First-principles data

Task: estimate the PET-OMat-S (machine-learned potential) result for hexagonal YCu₂Sb in P6₃/mmc.
Answer: shear modulus (Hill average) 31.77 GPa, Young's modulus (Hill average) 84.52 GPa, elastic constant C11 132.5 GPa, elastic constant C12 92.92 GPa, elastic constant C13 46.05 GPa and elastic constant C33 122.6 GPa

Q: What does r2SCAN give for a self-trapped hole (STH) in cubic Sr₂NF in Fd3̄m?
A: The trapping energy is 0.45 eV, the level above valence band is 1.07 eV, the distortion energy is 0.62 eV and the hopping barrier is 0.04 eV.

Q: What does r2SCAN+rVV10 give for bilayer Nb2Se (remark: this method failed a lab check: work of separation)?
A: The work of separation is 0.541 J/m².

Task: estimate the r2SCAN result for monoclinic ordered YAgSe₁.₅S₀.₅ in Cm.
Answer: elastic constant (C44) 30.2 GPa, elastic constant (C55) 29.1 GPa, elastic constant (C66) 24.2 GPa, elastic constant (C15) -0.7 GPa, elastic constant (C25) -1.2 GPa and elastic constant (C35) -0.8 GPa